DFT results

La₂Ni₅Zn₂ in R3̄m, no. 166 by r²SCAN => reflectance (λ = 450 nm) 54 %, reflectance (λ = 550 nm) 57 %, reflectance (λ = 633 nm) 62 %, reflectance (λ = 650 nm) 63 %